[r2SCAN] Sc2RhPt (P4/mmm): modulus of rigidity = 42.7 GPa, E-modulus = 117 GPa, negative ratio of transverse to axial strain = 0.37, density = 9.40 g/cc, bulk modulus = 151 GPa, A_U = 0.62